Rb2PtP2 in Cmcm was studied in DFT (r2SCAN), where its E_f equals -0.65 eV/atom.

CsNbTe3 in C2221 was studied in DFT (r2SCAN), where its E_f equals -0.80 eV/atom.

Within DFT (r2SCAN), As4 Ca2 Fe3 in P2/c, monoclinic is found to have a mass density of 5.28 g/cm³, an energy of cohesion of 3.90 eV/atom and a DOS at EF of 0.31 per eV per atom.

Al1 Li3 O4 Rb2 in Ibam, orthorhombic was studied in the RPA on the volume (on PBEsol's orbitals), where its RPA equilibrium volume equals 13.26 Å^3/atom.

Within DFT (r2SCAN), CsCaAuHg3 in P3m1 is found to have a mass density of 8.51 g/cm³, an E_hull (compound itself excluded from the hull) of 38 meV atom⁻¹, an energy of cohesion of 1.71 eV/atom and a DOS at EF of 0.54 per eV per atom.

Within r2SCAN, of the electrons alone, at long wavelengths, O6 Pb1 Te1 W1 in Cm, monoclinic is found to have a n of 2.210 and a double refraction of 0.087.

Bi25O24Cl27 in P1 was studied in r2SCAN+rVV10, where its E_f equals -1.47 eV/atom.

Al3 Pt1 Rh1 Ru1 in P4mm, tetragonal was studied in PET-OMat-S (machine-learned potential), where its E_f equals -0.95 eV/atom.

Within r2SCAN, static, by perturbation theory, As2 H3 Nb1 O9 in Cc, monoclinic is found to have a static Kurtz–Perry coefficient dKP of 4.62 pm/V and a zero-frequency NLO coefficient d for co-polarized fields, maximized over direction of 8.91 pm/V.

Within DFT (r2SCAN), Ca2Mg2In in I4/mmm is found to have an atomic volume of 28.2 Å^3/atom.

La2 Li1 O6 P1 in P2/c, monoclinic was studied in hybrid DFT (HSE06), where its calculated Eg equals 6.29 eV.

Within PBEsol+DMFT at 1200 K, Fe1 O7 Sn1 Y2 in Imma, orthorhombic (double counting: following, kelvin: 1200) is found to have a DMFT magnetic-ion character of the band-edge states (lesser of the two edge values, 0 if there is no gap or a broad band defines it) of 0.0 %.

S1 Se1 Zn2 in P-4m2, tetragonal ((001)-plane biaxial strain: +1.5%) was studied in DFT (PBEsol), where its frequency of the lowest Γ-point optical mode (negative values denote imaginary frequencies) equals 78.49 cm^-1, its average high-frequency dielectric constant equals 6.783 and its n_avg (long-wavelength limit, mean over directions) equals 2.604.

Within DFT (PBEsol), ZrNbC2 in P-3m1 (remark: without LO-TO splitting) is found to have an ω_max(Γ) of 616 cm^-1.

Bi1 Mn1 O3 in C2/c, monoclinic (gap: HSE06, wavelength: 589, thickness: 500) was studied in r2SCAN+U with independent particles and HSE06's gap, where absorption reaches 1 per μm (remark: by direct transitions alone, 0.08 eV above the indirect gap), where its threshold energy hν for an absorption coefficient of 1 per micron equals 1.72 eV.

α-BaZn2As2 in Pnma was studied in r2SCAN+D3, where its total magnetic moment per atom equals 0.00 μB/atom.

Within PBEsol with the coupling to phonons, ThAuSi in P-6m2 is found to have a Sommerfeld coefficient of 16.75 mJ/(mol K²).

In1 P1 S4 in I-4, tetragonal (gap: G0W0) was studied in the Bethe-Salpeter equation (on r2SCAN's bands, from G0W0's gap), where its calculated excitation energy of the lowest bright exciton (using the G0W0 quasiparticle gap) equals 3.88 eV.

Co1 S1 Sc1 in Pnma, orthorhombic was studied in DFT (r2SCAN), where its E_f equals -1.02 eV/atom.

Within r2SCAN+rVV10, Rb2YBrF4 in P4/mmm is found to have a mass density of 4.35 g/cm³, an E_hull (compound itself excluded from the hull) of 28 meV atom⁻¹ and an energy of cohesion of 4.89 eV/atom.

NiAs-type NiSb was studied in DFT (PBEsol), where its frequency of the lowest Γ-point optical mode (negative values denote imaginary frequencies) equals 133.3 cm^-1, its phonon-limited in-plane resistivity ρab at 300 K equals 8.214 μΩ·cm, its ρph(300 K) along c equals 10.57 μΩ·cm, its electron-phonon coupling constant λ equals 0.293 and its mean free path le of conduction electrons at 300 K equals 11.88 nm.

Within DFT (r2SCAN), AlB2-type NbB2 in P6/mmm (remark: without LO-TO splitting) is found to have an ω_max(Γ) of 796 cm^-1.

Within DFT (PBE), Al1 Lu1 Mg1 in Imma, orthorhombic is found to have an E_f of -0.23 eV/atom.

Within DFT (PBEsol), As1 Ga1 In1 P1 in R3m, rhombohedral is found to have a GH of 36.49 GPa, a VRH Young's modulus of 92.73 GPa, an elastic stiffness constant C11 of 122.0 GPa, an elastic stiffness constant C12 of 42.52 GPa and an elastic stiffness constant C13 of 35.82 GPa.

Within r2SCAN+U, Na2 Ni1 O4 Ti1 in Pmma, orthorhombic is found to have an atomic volume of 10.5 Å^3/atom.

Au1 Pd1 Sb4 in P2/m, monoclinic was studied in DFT (r2SCAN), where its mass density equals 8.69 g/cm³, its E_hull (compound itself excluded from the hull) equals 8 meV atom⁻¹, its energy of cohesion equals 3.15 eV/atom and its DOS at EF equals 0.34 per eV per atom.

Within r2SCAN with the coupling to phonons, Cu2P in Fm-3m is found to have a Sommerfeld constant γ from r2SCAN of 3.49 mJ/(mol K²).

Within PET-OMat-S+D3(BJ) (machine-learned potential), the (010) surface plane of Al1 As5 Ga1 In3 in Cm, monoclinic (film 8.4 angstroms in thickness) is found to have a specific surface energy of 0.72 J m⁻².

ScInGaN3 in P3m1 was studied in DFT (PBEsol), where its frequency of the lowest Γ-point optical mode (negative values denote imaginary frequencies) equals 110.2 cm^-1, its average high-frequency dielectric constant equals 9.469, its lattice thermal conductivity (κxx + κyy + κzz)/3 at 300 K equals 5.569 W m⁻¹ K⁻¹, its phonon thermal conductivity κph in the plane normal to c at 300 K equals 5.820 W m⁻¹ K⁻¹, its c-axis κ_lat at 300 K equals 5.068 W m⁻¹ K⁻¹ and its direction-averaged lattice contribution to the thermal conductivity at 300 K with every element isotopically pure equals 5.578 W m⁻¹ K⁻¹.

Experiment gives Fe2 O4 Ti1 (ulvöspinel, Fd-3m) a density of 4.78 g/cm³ (specific gravity of mineral). Within r2SCAN+U, Fe2 O4 Ti1 in C2/c, monoclinic is found to have a mass density of 4.74 g/cm³ and an E_hull (compound itself excluded from the hull) of 20 meV atom⁻¹.

Within DFT (PBEsol), L21 HfNi2Ga is found to have a D(E) averaged from about 0.2 eV below to about 0.2 eV above EF of 0.701 states/eV per atom and an average vF of 3.605 10⁵ m/s.

Cs2 Pb1 Sr1 in Fm-3m, cubic was studied in r2SCAN+rVV10, where its mass density equals 4.70 g/cm³, its E_hull (compound itself excluded from the hull) equals 449 meV atom⁻¹, its energy of cohesion equals 1.57 eV/atom and its DOS at EF equals 0.57 per eV per atom.